Computed values

Within r2SCAN, Sc2Zr2MoTc7 (Cm) is found to have a calculated E_gap of 0.00 eV.

cubic LiIn2Ge (Fm-3m) was studied in SCAN, where its calculated E_gap equals 0.00 eV.